Calculated properties

Formula	Space group	Method	Result
alpha-MnS	Fm-3m	rVV10	unit cell volume 137.5 Å³; number of formula units Z 4
tetragonal Rb₂NiPdF₆	P4/mmm	r2SCAN+U	unit cell volume 294.8 Å³; number of formula units Z 2
Sr2HgSn	Fm-3m	HSE06	unit cell volume (16 atoms) 530.4 Å³
orthorhombic Sr₂PtAuIn₄	Amm2	r²SCAN	unit cell volume 402.6 Å³; number of atoms in the cell 16